At the r2SCAN meta-GGA level, TaNb2AsSb2 (space group Imm2, No. 44) shows a D_calc of 9.448 g/cc, an average nearest-neighbor distance ⟨d_NN⟩ of 2.721 Å, a unit cell dimension a of 3.610 Å, a lattice constant b of 3.611 Å, a lattice parameter c of 36.95 Å and a mean Sb-site bond distance (CN = 6) of 2.781 Å.